DFT results

| compound | space group | experiment | functional | result |
|---|---|---|---|---|
| Mg3AgZn | Pmmn | - | DFT-r2SCAN | energy above hull 55 meV/atom; cohesive energy 1.99 eV/atom; states at Fermi level 0.33 per eV per atom; unenhanced Sommerfeld coefficient 3.85 mJ/(mol K²); density 4.18 g/cm³ |
| InHg2CuSe4 | Cm | - | r2SCAN+rVV10 | energy above hull 32 meV/atom; cohesive energy 2.75 eV/atom; states at Fermi level 0.007 per eV per atom; unenhanced Sommerfeld coefficient 0.136 mJ/(mol K²); density 7.03 g/cm³; formation energy with spin-orbit coupling -0.370 eV/atom |
| Ni6RuGa | Fmmm | - | DFT-r2SCAN | energy above hull 83 meV/atom; cohesive energy 4.69 eV/atom; states at Fermi level 0.88 per eV per atom; unenhanced Sommerfeld coefficient 16.64 mJ/(mol K²); density 9.58 g/cm³ |
| NaTcRhP2 | I-4m2 | - | DFT-r2SCAN | energy above hull 0.0 meV/atom; cohesive energy 4.64 eV/atom; states at Fermi level 0.54 per eV per atom; unenhanced Sommerfeld coefficient 6.35 mJ/(mol K²); density 6.05 g/cm³ |
| Ag4La3Si2 | C2/m | - | DFT-r2SCAN | energy above hull 29 meV/atom; cohesive energy 4.11 eV/atom; states at Fermi level 0.29 per eV per atom; unenhanced Sommerfeld coefficient 6.21 mJ/(mol K²); density 6.91 g/cm³ |
| AgPtPd | P3m1 | - | DFT-r2SCAN | energy above hull 28 meV/atom; cohesive energy 4.26 eV/atom; states at Fermi level 1.02 per eV per atom; unenhanced Sommerfeld coefficient 7.23 mJ/(mol K²); density 14.47 g/cm³; formation energy with spin-orbit coupling -0.041 eV/atom |
| Ru2Mn2Cu3CaO12 | C2/m | - | r2SCAN+U | energy above hull 16 meV/atom; states at Fermi level 0.14 per eV per atom; unenhanced Sommerfeld coefficient 6.8 mJ/(mol K²); density 6.06 g/cm³ |
| TiHf3Sb2As2 | P3m1 | - | DFT-r2SCAN | energy above hull 1 meV/atom; cohesive energy 5.23 eV/atom; states at Fermi level 0.29 per eV per atom; unenhanced Sommerfeld coefficient 5.52 mJ/(mol K²); density 9.64 g/cm³; formation energy with spin-orbit coupling -0.903 eV/atom |
| SnRuMnNb | F-43m | - | DFT-r2SCAN | energy above hull 83 meV/atom; cohesive energy 4.99 eV/atom; states at Fermi level 0.53 per eV per atom; unenhanced Sommerfeld coefficient 5.00 mJ/(mol K²); density 9.43 g/cm³; formation energy with spin-orbit coupling -0.182 eV/atom |
| Sr7Ba2 | P-3m1 | - | DFT-r2SCAN | energy above hull 0.0 meV/atom; cohesive energy 1.87 eV/atom; states at Fermi level 0.60 per eV per atom; unenhanced Sommerfeld coefficient 12.69 mJ/(mol K²); density 2.80 g/cm³ |
| ScHf3C2Se2 | P3m1 | - | DFT-r2SCAN | energy above hull 62 meV/atom; cohesive energy 6.76 eV/atom; states at Fermi level 0.32 per eV per atom; unenhanced Sommerfeld coefficient 6.08 mJ/(mol K²); density 9.92 g/cm³; formation energy with spin-orbit coupling -1.332 eV/atom |
| MgCa6Sr | Amm2 | - | DFT-r2SCAN | energy above hull 47 meV/atom; cohesive energy 1.98 eV/atom; states at Fermi level 0.56 per eV per atom; unenhanced Sommerfeld coefficient 10.64 mJ/(mol K²); density 1.75 g/cm³ |
| Pd2NiMg2Sc5 | P4/mbm | - | DFT-r2SCAN | energy above hull 37 meV/atom; cohesive energy 4.10 eV/atom; states at Fermi level 0.73 per eV per atom; unenhanced Sommerfeld coefficient 17.1 mJ/(mol K²); density 4.44 g/cm³ |
| NiNb3C | Cmcm | - | DFT-r2SCAN | energy above hull 56 meV/atom; cohesive energy 6.71 eV/atom; states at Fermi level 0.71 per eV per atom; unenhanced Sommerfeld coefficient 8.40 mJ/(mol K²); density 8.20 g/cm³ |
| In2AuSr2 | Amm2 | - | DFT-r2SCAN | energy above hull 78 meV/atom; cohesive energy 2.99 eV/atom; states at Fermi level 0.45 per eV per atom; unenhanced Sommerfeld coefficient 5.30 mJ/(mol K²); density 6.71 g/cm³; formation energy with spin-orbit coupling -0.629 eV/atom |
| CeBC | P2_12_12_1 | - | DFT-r2SCAN | energy above hull 57 meV/atom; cohesive energy 6.42 eV/atom; states at Fermi level 0.61 per eV per atom; unenhanced Sommerfeld coefficient 4.32 mJ/(mol K²); density 6.29 g/cm³ |
| MoMnP2 | P63/mmc | - | DFT-r2SCAN | energy above hull 3 meV/atom; cohesive energy 4.54 eV/atom; states at Fermi level 0.44 per eV per atom; unenhanced Sommerfeld coefficient 4.12 mJ/(mol K²); density 6.34 g/cm³ |
| GaPt5Ni2 | Pbam | - | DFT-r2SCAN | energy above hull 22 meV/atom; cohesive energy 5.35 eV/atom; states at Fermi level 0.62 per eV per atom; unenhanced Sommerfeld coefficient 11.60 mJ/(mol K²); density 17.12 g/cm³; formation energy with spin-orbit coupling -0.264 eV/atom |
| ordered Mg1.5Zn1.5Al4 | Immm | - | DFT-r2SCAN | energy above hull 102 meV/atom; cohesive energy 2.69 eV/atom; states at Fermi level 0.31 per eV per atom; unenhanced Sommerfeld coefficient 5.11 mJ/(mol K²); density 3.26 g/cm³ |
| SnSb | Cmcm | SnSb (phase not stated): density = 6.94 g/cm³ | r2SCAN+rVV10 | energy above hull 25 meV/atom; cohesive energy 3.12 eV/atom; states at Fermi level 0.35 per eV per atom; unenhanced Sommerfeld coefficient 1.68 mJ/(mol K²); density 6.71 g/cm³; formation energy with spin-orbit coupling 0.012 eV/atom |
| GaRh3Y4 | Pmm2 | - | DFT-r2SCAN | energy above hull 48 meV/atom; cohesive energy 5.25 eV/atom; states at Fermi level 0.66 per eV per atom; unenhanced Sommerfeld coefficient 12.48 mJ/(mol K²); density 7.00 g/cm³ |
| Mo2NbTa2 | C2/m | - | DFT-r2SCAN | energy above hull 29 meV/atom; cohesive energy 6.85 eV/atom; states at Fermi level 0.74 per eV per atom; unenhanced Sommerfeld coefficient 8.75 mJ/(mol K²); density 12.66 g/cm³; formation energy with spin-orbit coupling -0.136 eV/atom |
| PtIr2Mo2B5 | Imm2 | - | DFT-r2SCAN | energy above hull 17 meV/atom; cohesive energy 6.59 eV/atom; states at Fermi level 0.41 per eV per atom; unenhanced Sommerfeld coefficient 9.6 mJ/(mol K²); density 12.77 g/cm³; formation energy with spin-orbit coupling -0.370 eV/atom |
| SnIn4Sr | P6/mmm | - | DFT-r2SCAN | energy above hull 63 meV/atom; cohesive energy 2.72 eV/atom; states at Fermi level 0.38 per eV per atom; unenhanced Sommerfeld coefficient 5.34 mJ/(mol K²); density 6.62 g/cm³; formation energy with spin-orbit coupling -0.278 eV/atom |